Simulation summary

PBEsol+SOC run on Co₂NbSc [P4/mmm, no. 123] finished: net moment = 1.52 μB/formula unit
r2SCAN+rVV10 run on Al₂CuCo₃ [P4mm, no. 99] (remark: another spin order may be lower) finished: total magnetization = 3.88 μB per formula unit
r2SCANh run on LuTaO₄ (lutetium tantalate) [P2₁2₁2, no. 18] finished: total spin moment = 0.00 μB per formula unit
r2SCAN+U run on FeF₅ [I4/m, no. 87] (remark: the magnetic order is undecided) finished: magnetic moment = 3.67 μB per formula unit